Compound, Symmetry, Method, Result
cubic BiRhS, P2₁3, G0W0@r2SCAN (with r2SCAN's spin-orbit coupling added), theoretical G0W0+SOC direct band gap 1.10 eV; theoretical difference between the direct and fundamental band gaps (G0W0+SOC) 0.30 eV
trigonal Zr₂NiZn₆, P3̄m1, DFT-r2SCAN, DOS(EF) 0.50 per eV per atom
rhombohedral ordered HgS₀.₄Se₀.₂Te₀.₄, R3m, DFT-r2SCAN, volume 30.4 Å³ per atom
TaSi2N4, R3m, DFT-r2SCAN, maximum local magnetic moment 0.28 μB; net magnetization 0.00 T; min(E_non-FM) − EFM -35 meV per magnetic atom
Rh2In5, C2/m, rev-vdW-DF2, formation energy per atom -0.26 eV atom⁻¹
PbNi2ScO6, R3, DFT-HSE06, theoretical spin-resolved band gap (one channel) 3.29 eV
tetragonal Co₂ZrGe₂, I4/mmm, MACE-MPA-0 (machine-learned potential), elastic stiffness constant C44 84.95 GPa; highest phonon frequency at q = 0 for the cell used in the calculation 293.8 cm-1; Poisson's ratio (Hill) 0.318; polycrystalline P-wave velocity 5.857 km s⁻¹; shear sound speed (polycrystalline) 3.026 km s⁻¹; θD from the mean sound velocity 412.1 K
monoclinic Sr₂PdRhO₆, C2/m, DFT-HSE06, theoretical band-gap energy 1.02 eV